Computed values

According to r²SCAN, rhombohedral trinickel diselenide (R32, no. 155) has a computed E_gap of 0.00 eV. According to r2SCAN + spin-orbit coupling, electrons in YZnInSe3 (Cmcm) has a max. power factor/τ (T = 300 K) of 33 ×10¹⁰ W/(m K² s), a max. power factor/τ (T = 600 K) of 68 ×10¹⁰ W/(m K² s) and a max. power factor/τ (T = 900 K) of 92 ×10¹⁰ W/(m K² s). According to r²SCAN, intermetallic NiPd4 (I4/mmm, no. 139) has a g(E_F) of 0.95 per eV per atom. At the r2SCAN+rVV10 level, the lanthanum cobalt silicide LaCoSi (P4/nmm, no. 129) shows an electric field gradient V_zz at La of 2.05 ×10²¹ V/m², an EFG asymmetry parameter η at the La site of 0.25, a magnitude of C_Q(La) of 10.2 MHz, a highest NQR transition frequency for La of 2.18 MHz, an electric field gradient V_zz at Co of -5.32 ×10²¹ V/m² and an EFG asymmetry parameter η at the Co site of 0.61. According to HSE, the lithium tin sulfide Li2Sn2S3 (C2/m, no. 12) has a computed E_gap of 0.71 eV. According to GGA-PBEsol, Tl2MoBr5I (I4mm, no. 107) has a total magnetic moment per atom of 0.22 μB per atom. At the r2SCAN with HSE06 band edges level, sulfur on the oxygen site (S(O)) in Ti2O(PO4)2 (P-1, no. 2) (Wyckoff site 2i, x = 0.13, y = 0.78, z = 0.98) shows a ZPL position for electron capture by a center of charge +1 of 3.03 eV, a Franck–Condon relaxation energy on electron trapping by the +1 charge state of 1.04 eV, a mean phonon energy E_ph for capture of an electron by the +1 charge state of 76 meV, a lower bound on the HR factor for electron capture at charge +1 of 13.8 and a luminescence band maximum for radiative capture of an electron by the defect with charge +1 of 1.99 eV. At the GGA-PBEsol level, Pb4CdSeTe4 (I4/mmm) shows an E_f of -0.35 eV/atom. At the DD-r2SCANH with spin-orbit coupling level, ordered Mg0.25Cd0.25Zn0.5Te (Pm, no. 6) shows a computed E_gap of 2.10 eV. According to r2SCAN+rVV10, C38H32F2N2Si2 (P-1, no. 2) has an E_hull of 215 meV per atom, a cohesive energy (E_coh) of 5.21 eV/atom and a volumetric mass density of 1.39 g/cm³. According to r²SCAN, intermetallic La2MgAg (P4/mmm, no. 123) has a total magnetic moment per atom of 0.14 μB per atom. According to r²SCAN, Sr2Rh4Sn3Bi (P-4m2) has a N(E_F) with SOC of 0.54 per eV per atom. According to r2SCAN + spin-orbit coupling, holes in niobium tetrabromide (C2/m, no. 12) (remark: The undoped crystal's own electrons and holes change the coefficient by 10 μV/K or more up to 10¹⁸ per cm³ at 600 K and up to 10¹⁹ at 900 K, and the second set's often at heavier doping and lower temperature too. Those values, of which some even have their sign reversed, hang on the gap, and on giving electrons and holes the same relaxation time. r2SCAN usually makes a gap too narrow. HSE06 gives these bands a gap of 1.75 eV; The holes are so heavy that they may hop rather than move in bands, which the calculation assumes) has a Seebeck coefficient at 600 K and a carrier concentration of 1e+18 cm⁻³ of 738 μV/K, a Seebeck coefficient at 600 K and a carrier concentration of 1e+19 cm⁻³ of 573 μV/K, a Seebeck coefficient at 600 K and a carrier concentration of 1e+20 cm⁻³ of 374 μV/K and a Seebeck coefficient at 600 K and a carrier concentration of 1e+21 cm⁻³ of 166 μV/K. At the r2SCAN shifted to the HSE06 gap level, the zinc tin oxide Zn3Sn2O7 (Cmc21, no. 36) shows a refractive index in the long-wavelength limit of 2.00, a high-frequency dielectric constant ε_∞ of 3.99, a refractive index n (λ = 589 nm) of 2.05, a birefringence in the long-wavelength limit of 0.014, a birefringence Δn at 589 nm of 0.016 and an Abbe number of 24. At the r2SCAN+rVV10 level, the barium strontium manganese sulfide BaSrMnS3 (Pnma, no. 62) shows a d_NN(Mn–S) of 2.39 Å, a d_NN(Sr–S) of 2.93 Å and a d_NN(Ba–S) of 3.15 Å. According to GGA-PBEsol, NaAl2S3I (Cm, no. 8) ((001) biaxial strain, ε = -0.75%) has a min. optical phonon freq. at Γ (imag. as negative) of 36.27 cm-1, an average electronic part of the relative permittivity of 4.095 and a zero-frequency electronic refractive index (directional average) of 2.024. At the r2SCAN+rVV10 level, MgO (100)/RbAu (110) shows a work of separation of 0.422 J m⁻², a d_min (film–substrate) of 2.94 Å and a dipole-induced potential shift at the interface of 0.341 eV. According to r2SCAN + spin-orbit coupling, conduction electrons in Na3In(PO4)2 (C2/m, no. 12) has a Seebeck coefficient at 600 K and a carrier concentration of 1e+18 cm⁻³ of -503 μV/K, a Seebeck coefficient at 600 K and a carrier concentration of 1e+19 cm⁻³ of -307 μV/K and a Seebeck coefficient at 600 K and a carrier concentration of 1e+20 cm⁻³ of -132 μV/K. According to PET-OMat-S (machine-learned potential), intermetallic LaCaNi4In2 (P-6m2, no. 187) has a min. optical phonon freq. at Γ (imag. as negative) of 49.26 cm-1. According to r²SCAN, Sc8Au2C3N3 (P-3m1, no. 164) has an average atomic basin volume of scandium from Bader analysis of 9.7 Å3, an average atomic basin volume of gold from Bader analysis of 27.0 Å3, an average atomic basin volume of carbon from Bader analysis of 16.8 Å3 and an average atomic basin volume of nitrogen from Bader analysis of 14.9 Å3. At the r2SCAN+U level, Sr2MnPdO6 (R-3) shows a m*_DOS (electrons) of 2.8 m₀, a conduction band effective density of states N_c at 300 K of 1.2e+20 per cm³, a separation between the lowest conduction band and the next one of the same spin of 0.00 eV, an energy offset to the CBM of the other spin channel of 0.57 eV, a hole effective mass m_h* of 2.7 m₀ and a density-of-states mass m_d* for holes of 5.7 m₀. According to r2SCAN+rVV10, FeRh (110)/Au (110), fit 4 has a work of separation of 2.96 J m⁻², a d_min (film–substrate) of 2.53 Å and a Φ(FeRh) − Φ(Au) of -0.0503 eV. At the r²SCAN level, intermetallic LaPtAgAl5 (Imm2, no. 44) shows an electric field gradient V_zz at La of 12.3 ×10²¹ V/m², an EFG asymmetry parameter η at the La site of 0.18, a magnitude of C_Q(La) of 61.2 MHz, a highest NQR transition frequency for La of 13.1 MHz and an electric field gradient V_zz at Ag of -1.55 ×10²¹ V/m². At the r²SCAN level, a (0001)-oriented surface of hafnium cadmium boride HfCdB (P-3m1, no. 164) (remark: on (0001), next to Hf) shows a kinetic barrier to dissociative adsorption of H2 gas with the r2SCAN meta-GGA of 0.68 eV and a r²SCAN transition state energy for dissociative chemisorption of H2 of 0.68 eV.